## C₁₃H₁₃NO₂ (P1̄, No. 2)
r2SCAN+rVV10 results
per-atom electron population of the occupied C(2p) states: 2.8
carbon 2p band centre (filled states only, valence band top at zero): -4.98 eV
per-atom electron population of the occupied H(1s) states: 0.7
hydrogen 1s band centre (filled states only, valence band top at zero): -5.20 eV
per-atom electron population of the occupied O(2p) states: 4.5
oxygen 2p band centre (filled states only, valence band top at zero): -4.34 eV